r2SCAN gives YWN₃ (Ama2) an electron Fröhlich coupling constant of 1.61, an E_b (electron polaron) of 102 meV, an effective mass of the electron polaron of 1.2 m_e, a Fröhlich polaron coupling constant for holes of 1.88 and a hole polaron stabilization energy of 118 meV.
r2SCAN+rVV10 and r2SCAN predicts that Zn₂SnSe₄ (I4̄2m) has an electron Fröhlich coupling constant of 0.382, an E_b (electron polaron) of 10 meV, an effective mass of the electron polaron of 0.19 m_e, a Fröhlich polaron coupling constant for holes of 0.768, a hole polaron stabilization energy of 21 meV and an average LO phonon energy of 27 meV.
r2SCAN predicts that C40 CrSi2 (P6222) has an electron Fröhlich coupling constant of 0.282, an E_b (electron polaron) of 16 meV, an effective mass of the electron polaron of 0.98 m_e, a Fröhlich polaron coupling constant for holes of 0.318, a hole polaron stabilization energy of 19 meV and a hole-polaron mass m_pol of 1.3 m_e.
r2SCAN gives BaBiO(AsO₄) (P1̄) an electron Fröhlich coupling constant of 3.37, an E_b (electron polaron) of 162 meV, an effective mass of the electron polaron of 1.9 m_e, a Fröhlich polaron coupling constant for holes of 5.62 and an average LO phonon energy of 46 meV.
r2SCAN predicts that double perovskite Ca₂AlNbO₆ has an electron Fröhlich coupling constant of 3.48, an E_b (electron polaron) of 305 meV and an average LO phonon energy of 83 meV.
r2SCAN predicts that SrSnV2O8 (C2/c) has an electron Fröhlich coupling constant of 5.23, an E_b (electron polaron) of 310 meV, a Fröhlich polaron coupling constant for holes of 6.07 and an average LO phonon energy of 55 meV.
r2SCAN predicts that Sr3LaNb3O12 (R3) has an electron Fröhlich coupling constant of 4.38, an E_b (electron polaron) of 292 meV, a Fröhlich polaron coupling constant for holes of 5.69 and an average LO phonon energy of 63 meV.
r2SCAN gives CaBe(PO4)F (P21/c) an electron Fröhlich coupling constant of 2.84, an E_b (electron polaron) of 209 meV, an effective mass of the electron polaron of 1.1 m_e, a Fröhlich polaron coupling constant for holes of 11.0 and an average LO phonon energy of 71 meV.